DFT results

With r²SCAN, we obtain for Cr3Ir5 in Amm2 a shear modulus of 162 GPa, a Young's modulus of 402 GPa, a Poisson ratio of 0.24, a density of 17 g/cm³, a hydrostatic bulk modulus of 261 GPa and a universal anisotropy index of 0.19.